Computed values

At the LDA level, LaYSc2O6 [P-3m1] shows a cell volume of 136.1 Å³, a number of formula units Z of 1 and a volume per atom of 13.61 Å³.
According to PBEsol, LaPdO4 [P-1] has a cell volume (Z = 1) of 82.61 Å³.
According to r2SCAN+rVV10, MnAsSe2S2 [P-1] has a cell volume of 249.2 Å³, a number of formula units Z of 2 and a volume per atom of 20.77 Å³.
At the PBEsol level, InAlS3 [R3c] shows a cell volume (hexagonal axes, 30 atoms) of 577.4 Å³.
According to PBE+U, BiMn2NiO6 [Cmcm] has a cell volume of 528.4 Å³, a number of atoms in the cell of 40 and a volume per atom of 13.21 Å³.
At the r2SCAN level, Zn2HfO4 [C2/m] shows a cell volume (Z = 2) of 177.2 Å³.
According to rev-vdW-DF2, Sb2SeTe2 [C2/m] has a cell volume (Z = 6) of 925.5 Å³.
At the PBE level, CdHgZn2S4 [P3m1] shows a cell volume (8 atoms) of 186.0 Å³.
According to optB86b-vdW, NH4Cl3 [R3m] has a cell volume (hexagonal axes, Z = 3) of 326.9 Å³.
According to HSE06, Si5Ge4Sn [Imm2] has a cell volume (20 atoms) of 448.1 Å³.
According to SevenNet-l3i5 (machine-learned potential), titanium(IV) oxide [P6222] has a cell volume of 181.9 Å³ and a number of atoms in the cell of 9.
According to PBE, Sn4SiGe3 [P3m1] has a cell volume of 236.7 Å³, a number of formula units Z of 1 and a volume per atom of 29.58 Å³.
At the r2SCAN+rVV10 level, SrNiBi2 [P4/nmm] shows a cell volume (8 atoms) of 217.2 Å³.
According to MACE-MPA-0 (machine-learned potential), Mg2HgCdSe4 [P3m1] has a cell volume of 231.3 Å³, a number of formula units Z of 1 and a volume per atom of 28.91 Å³.
At the r2SCAN level, Sr2PdAgP2 [P-6m2] shows a cell volume (Z = 1) of 136.1 Å³ and a volume per atom of 22.69 Å³.
At the r2SCAN level, Ca3Au4Al4 [Immm] shows a cell volume (22 atoms) of 451.2 Å³.
At the rVV10 level, Ge2S2SeTe [P3m1] shows a cell volume of 140.3 Å³ and a number of formula units Z of 1.
At the PBEsol level, orthorhombic CaCl2 [Pnnm] shows a cell volume of 164.3 Å³ and a number of formula units Z of 2.
According to vdW-DF3-opt2, Hf2FePtSb2 [I-42d] has a cell volume of 477.2 Å³, a number of formula units Z of 4 and a volume per atom of 19.88 Å³.
At the HSE06 level, SrCd3O4 [Pm-3m] shows a cell volume (Z = 1) of 111.9 Å³.
At the r2SCAN level, BaLaCo2O5 [P4/mmm] shows a cell volume (Z = 2) of 238.9 Å³ and a volume per atom of 13.27 Å³.
According to r2SCAN, TiMoC [I41md] has a cell volume of 154.8 Å³ and a number of atoms in the cell of 12.
At the SG4 level, Au4AgSb [Cmmm] shows a cell volume of 217.5 Å³, a number of atoms in the cell of 12 and a volume per atom of 18.13 Å³.
According to SevenNet-l3i5 (machine-learned potential), Rb2MgCl2Br2 [I4/mmm] has a cell volume (Z = 2) of 448.5 Å³.
According to r2SCAN+SOC, La4In3Ga [R-3m] has a cell volume (hexagonal axes) of 717.8 Å³ and a number of formula units Z of 3.
At the PBEsol level, vacancy-ordered double perovskite Rb2PdCl6 [Fm-3m] shows a cell volume of 956.1 Å³ and a number of formula units Z of 4.
According to PBEsol, Cu2CdSiS2Te2 [Fmm2] has a cell volume (32 atoms) of 725.8 Å³ and a volume per atom of 22.68 Å³.
At the r2SCAN level, BaNiRhP2 [I-4m2] shows a cell volume of 193.0 Å³ and a number of formula units Z of 2.
According to rev-vdW-DF2, gadolinium hexaboride [Pm-3m] has a cell volume (7 atoms) of 69.09 Å³ and a volume per atom of 9.870 Å³.
At the r2SCAN level, MnFe2 [I41/amd] shows a cell volume (24 atoms) of 307.7 Å³.
According to r2SCAN+U, TiO(SO4) [P4/n] has a cell volume (14 atoms) of 157.9 Å³.
According to PBEsol, NbCu [R-3m] has a cell volume (hexagonal axes) of 89.30 Å³ and a number of atoms in the cell of 6.